DFT results

When As1 Cu1 Sr1 (#187) is calculated with r2SCAN meta-GGA, the volume of the conventional unit cell (Z = 1) is 67.32 Å³.
We ran r2SCAN meta-GGA on Ge2 Ir2 Mg1 Pt1 (#62) and found that its unit-cell volume is 380.4 Å³ and its number of atoms in the cell is 24.
We ran optB88-vdW on Nb1 O4 Rb3 (#139) and found that its unit cell volume (16 atoms) is 296.1 Å³.
We ran HSE06 hybrid DFT on C4 Hf3 Nb1 (#65) and found that its volume of the unit cell (16 atoms) is 193.1 Å³.
We ran r2SCAN+rVV10 on Ca1 Mo2 N3 (#160) and found that its cell volume V (hexagonal axes, 18 atoms) is 194.9 Å³.
When Au1 Ge1 La1 Zn2 (#107) is calculated with r2SCAN meta-GGA, the cell volume V (Z = 2) is 201.7 Å³ and the volume per atom is 20.17 Å³.
When CuAlBr4 (I-4) is calculated with SOGGA, the unit cell volume is 339.4 Å³, the number of atoms in the cell is 12 and the volume per atom is 28.28 Å³.
We ran r2SCAN meta-GGA on Cr3 Ni3 V1 (#6) and found that its volume of the unit cell is 332.1 Å³, its number of formula units Z is 4 and its volume per atom is 11.86 Å³.